Calculations on V2Ta2CN in Imm2, orthorhombic with r²SCAN+SOC yield a conventional cell volume of 149.7 Å³, a number of atoms in the cell of 12 and a volume per atom of 12.47 Å³.
With PET-OMat-S (machine-learned potential), we obtain for SnCdAg2STe3 in P1, triclinic a unit cell volume of 257.8 Å³ and a number of formula units Z of 1.